First-principles data

Crystal & Space group & Functional & Ta 5d partial density of states at the Fermi level per eV per Ta atom & Rh 4d partial density of states at the Fermi level per eV per Rh atom & Cu 3d partial density of states at the Fermi level per eV per Cu atom \\
\hline
Ta2Rh9Cu & P4/mmm & r²SCAN & 0.44 & 0.85 & 0.43 \\